Formula  Space group  Method  Result  lab value
MoRh2Zn  P4/mmm, no. 123  r2SCAN  total e–ph coupling constant 0.50; relative contribution of the three lowest phonon branches to λ 53 %; superconducting transition temperature 1.3 K; anisotropic Tc 2.6 K; McMillan superconducting critical temperature 1.4 K; Allen-Dynes superconducting critical temperature 1.4 K  -
Hf5Si3  P6_3/mcm, no. 193  r2SCAN  total e–ph coupling constant 0.28; relative contribution of the three lowest phonon branches to λ 8 %; superconducting transition temperature 0.00 K; anisotropic Tc 0.00 K; electronic heat capacity coefficient renormalised by electron-phonon coupling 8.5 mJ/(K² mol of formula units); electronic density of states N(EF) for both spin directions 0.35 per eV per atom  -
Sc3Zn3N  Fd-3m, no. 227  r2SCAN  total e–ph coupling constant 0.27; relative contribution of the three lowest phonon branches to λ 3 %; superconducting transition temperature 0.00 K; anisotropic Tc 0.12 K; electronic heat capacity coefficient renormalised by electron-phonon coupling 8.5 mJ/(K² mol of formula units); electronic density of states N(EF) for both spin directions 0.41 per eV per atom  -
C15 LuRh2  Fd-3m, no. 227  r2SCAN  total e–ph coupling constant 0.33; relative contribution of the three lowest phonon branches to λ 24 %; superconducting transition temperature 0.00 K; anisotropic Tc 0.00 K; electronic heat capacity coefficient renormalised by electron-phonon coupling 4.6 mJ/(K² mol of formula units); electronic density of states N(EF) for both spin directions 0.49 per eV per atom  superconducting temperature 1.27 K (C15)
NiPdSi2  P21/m  r2SCAN  total e–ph coupling constant 0.33; relative contribution of the three lowest phonon branches to λ 27 %; superconducting transition temperature 0.00 K; anisotropic Tc 0.15 K; electronic heat capacity coefficient renormalised by electron-phonon coupling 3.8 mJ/(K² mol of formula units); electronic density of states N(EF) for both spin directions 0.30 per eV per atom  -
ThAu2  P6/mmm, no. 191  PBEsol with spin–orbit coupling  total e–ph coupling constant 0.37; relative contribution of the three lowest phonon branches to λ 43 %; superconducting transition temperature 0.00 K; anisotropic Tc 0.00 K; electronic heat capacity coefficient renormalised by electron-phonon coupling 5.0 mJ/(K² mol of formula units); electronic density of states N(EF) for both spin directions 0.51 per eV per atom  -
Zr3P  P4_2/n, no. 86  PBEsol  total e–ph coupling constant 0.47; relative contribution of the three lowest phonon branches to λ 5 %; superconducting transition temperature 0.96 K; anisotropic Tc 1.0 K; McMillan superconducting critical temperature 1.1 K; Allen-Dynes superconducting critical temperature 1.1 K  -
SrAl4  I4/mmm, no. 139  r2SCAN  total e–ph coupling constant 0.35; relative contribution of the three lowest phonon branches to λ 36 %; superconducting transition temperature 0.00 K; anisotropic Tc 0.11 K; electronic heat capacity coefficient renormalised by electron-phonon coupling 3.8 mJ/(K² mol of formula units); electronic density of states N(EF) for both spin directions 0.24 per eV per atom  -
Sc2Ir5P2  P4/mmm  r2SCAN  total e–ph coupling constant 0.24; relative contribution of the three lowest phonon branches to λ 15 %; superconducting transition temperature 0.00 K; anisotropic Tc 0.00 K; electronic heat capacity coefficient renormalised by electron-phonon coupling 8.2 mJ/(K² mol of formula units); electronic density of states N(EF) for both spin directions 0.31 per eV per atom  -
Sc4RhIr2  R-3m, no. 166  PBEsol with spin–orbit coupling  total e–ph coupling constant 0.24; relative contribution of the three lowest phonon branches to λ 28 %; superconducting transition temperature 0.00 K; anisotropic Tc 0.00 K; electronic heat capacity coefficient renormalised by electron-phonon coupling 11 mJ/(K² mol of formula units); electronic density of states N(EF) for both spin directions 0.55 per eV per atom  -
InZr3N2  P6_3/mmc, no. 194  r2SCAN  total e–ph coupling constant 0.69; relative contribution of the three lowest phonon branches to λ 5 %; superconducting transition temperature 6.4 K; anisotropic Tc 7.3 K; McMillan superconducting critical temperature 7.2 K; Allen-Dynes superconducting critical temperature 7.4 K  -
ScIr2In  P4/mmm, no. 123  PBEsol with spin–orbit coupling  total e–ph coupling constant 0.10; relative contribution of the three lowest phonon branches to λ 52 %; superconducting transition temperature 0.00 K; anisotropic Tc 0.00 K; electronic heat capacity coefficient renormalised by electron-phonon coupling 1.9 mJ/(K² mol of formula units); electronic density of states N(EF) for both spin directions 0.19 per eV per atom  -
cubic CuSe2  -  r2SCAN  total e–ph coupling constant 0.61; relative contribution of the three lowest phonon branches to λ 25 %; superconducting transition temperature 2.0 K; anisotropic Tc 2.1 K; McMillan superconducting critical temperature 2.3 K; Allen-Dynes superconducting critical temperature 2.3 K  superconducting temperature 2.4 K (pyrite, synthesized under high pressure)
CrB-type ThRh  -  PBEsol with spin–orbit coupling  total e–ph coupling constant 0.36; relative contribution of the three lowest phonon branches to λ 54 %; superconducting transition temperature 0.00 K; anisotropic Tc 0.00 K; electronic heat capacity coefficient renormalised by electron-phonon coupling 4.0 mJ/(K² mol of formula units); electronic density of states N(EF) for both spin directions 0.62 per eV per atom  superconducting temperature 0.36 K (B_f)
hcp Co  -  PBEsol  minority-spin electron-phonon coupling constant λ 0.54; transport EPC parameter in the minority spin channel 0.58  -
Nb3S4  P6_3/m, no. 176  r2SCAN  total e–ph coupling constant 0.79; relative contribution of the three lowest phonon branches to λ 24 %; superconducting transition temperature 7.4 K; anisotropic Tc 8.6 K; McMillan superconducting critical temperature 8.0 K; Allen-Dynes superconducting critical temperature 8.3 K  superconducting temperature 4 K (single crystal)
CoPt5  P4/mmm  PBEsol  minority-spin electron-phonon coupling constant λ 0.62; transport EPC parameter in the minority spin channel 0.65  -
CuAu-type NiPt  -  PBEsol  minority-spin electron-phonon coupling constant λ 0.42; transport EPC parameter in the minority spin channel 0.52  -
TmPdSn  P-62m, no. 189  r2SCAN  total e–ph coupling constant 0.35; relative contribution of the three lowest phonon branches to λ 34 %; superconducting transition temperature neglecting 4f magnetic moments 0.00 K; Tc (anisotropic gap, no 4f moments) 0.26 K; electronic heat capacity coefficient renormalised by electron-phonon coupling 3.8 mJ/(K² mol of formula units); electronic density of states N(EF) for both spin directions 0.40 per eV per atom  -
Y3Ge5  Fdd2, no. 43  r2SCAN  total e–ph coupling constant 0.83; relative contribution of the three lowest phonon branches to λ 30 %; superconducting transition temperature 4.8 K; anisotropic Tc 5.4 K; McMillan superconducting critical temperature 5.2 K; Allen-Dynes superconducting critical temperature 5.4 K  -
Ti2V3C4  C2/m  r2SCAN  total e–ph coupling constant 0.41; relative contribution of the three lowest phonon branches to λ 24 %; superconducting transition temperature 0.85 K; anisotropic Tc 2.6 K; McMillan superconducting critical temperature 1.0 K; Allen-Dynes superconducting critical temperature 1.0 K  -
L10 FePt  -  PBEsol  minority-spin electron-phonon coupling constant λ 0.43; transport EPC parameter in the minority spin channel 0.49  -
D019 MoIr3  -  r2SCAN  total e–ph coupling constant 0.40; relative contribution of the three lowest phonon branches to λ 11 %; superconducting transition temperature 0.36 K; anisotropic Tc 0.39 K; McMillan superconducting critical temperature 0.40 K; Allen-Dynes superconducting critical temperature 0.41 K  -
Rh3Tl2S2  R-3m, no. 166  r2SCAN  total e–ph coupling constant 0.68; relative contribution of the three lowest phonon branches to λ 20 %; superconducting transition temperature 2.9 K; anisotropic Tc 3.3 K; McMillan superconducting critical temperature 3.2 K; Allen-Dynes superconducting critical temperature 3.3 K  -